Simulation summary

## non-crystalline (TiO<sub>2</sub>)<sub>0.42</sub>(ZrO<sub>2</sub>)<sub>0.331</sub>(Nb<sub>2</sub>O<sub>5</sub>)<sub>0.105</sub>(SiO<sub>2</sub>)<sub>0.144</sub>
r2SCAN+rVV10 results
remark: a learned potential made the glass; this method failed its lab check; its conductivities tend to be low
thermal conductivity at room temperature from Allen-Feldman theory: 0.955 W/(m K)
thermal diffusivity κ/(ρc) at room temperature: 0.397 mm²/s

## OsNaKCl<sub>6</sub> [P312]
r2SCAN+rVV10 results
mean K Bader volume: 21.6 Å3
mean Na Bader volume: 9.0 Å3
mean Os Bader volume: 13.8 Å3
mean Cl Bader volume: 32.7 Å3

## Ba4Pt2Br [R-3m]
r2SCAN+rVV10 results
(ρλ)_max (worst transport axis): 135 ×10⁻¹⁶ Ω m²

## HgMgSi<sub>2</sub>As<sub>4</sub> [I-4], calculated at 300 K
r²SCAN results
a-axis phonon thermal conductivity κ<sub>ph</sub>: 3.7 W/(m K)
b-direction phonon thermal conductivity k<sub>ph</sub>: 3.7 W/(m K)
κ<sub>L</sub>,c: 3.2 W/(m K)